Crystal & Space group & Case & Functional & Surface electron affinity by HSE06 [eV] & Surface ionisation energy by HSE06 at the most stable face [eV] \\
\hline
diopside (MgCaSi$_2$O$_6$) & #15 & (110) face & HSE06, as a correction to r2SCAN & 1.54 & 8.50 \\